{"compound": "Bi7Ta3O18", "space_group": "P1", "method": "r2SCAN meta-GGA", "bulk modulus [GPa]": 83}
{"compound": "YRh6Sb4", "space_group": "P-6m2", "method": "r2SCAN meta-GGA", "bulk modulus [GPa]": 168}